{"compound": "CaMo6Se4S4", "space_group": "P1", "method": "DFT-r2SCAN", "mean Bader charge on calcium atoms [e]": 1.57, "mean Bader charge on molybdenum atoms [e]": 0.93, "mean Bader charge on selenium atoms [e]": -0.83, "mean Bader charge on sulfur atoms [e]": -0.96}
{"compound": "triclinic Ba₂(HF₂)(PF₆)F₂", "space_group": "#2", "method": "DFT-r2SCAN", "me* [m_0]": 0.66}
{"compound": "monoclinic monocalcium gallate", "method": "DFT-r2SCAN", "Pugh ratio (K/G)": 2.06, "P-wave velocity VP [km/s]": 5.63, "transverse sound velocity [km/s]": 3.06, "average sound speed v_avg [km/s]": 3.41, "Debye temperature TD [K]": 429, "glass limit of κ_lat [W/m·K]": 1.2}
{"compound": "trigonal NbMn₈Ru₃", "space_group": "#156", "method": "PBEsol+DMFT", "largest long-lived d-shell local moment in the paramagnetic state [Bohr magnetons]": 0.488, "maximum instantaneous local moment of a d shell [Bohr magnetons]": 2.094, "m*/m_band": 1.462}
{"compound": "Fe2Pt9Au", "space_group": "P4/mmm", "method": "DFT-r2SCAN", "ηQ(Fe)": 0.00}
{"compound": "tetragonal V₄MoFe", "space_group": "#123", "method": "DFT-r2SCAN", "minimum vanadium–iron bond distance d_min [angstrom]": 2.55, "NN V–V separation [angstrom]": 2.60, "minimum vanadium–molybdenum bond distance d_min [angstrom]": 2.61}
{"compound": "tetragonal Ba2GeSb4S10", "space_group": "P42/mbc", "system": "Eu substituting for Sb, site 8h at 0.04 0.84 0, in the growth that favours it most", "method": "r²SCAN+rVV10 with HSE06 band edges", "defect formation enthalpy with the Fermi energy at midgap [eV]": 0.16}
{"compound": "ZnCoON", "space_group": "P4/nmm", "method": "DFT-r2SCAN", "energy above the hull (EAH) [meV/atom]": 366, "cohesive energy [eV/atom]": 3.91, "calculated density [g/cm^3]": 5.41}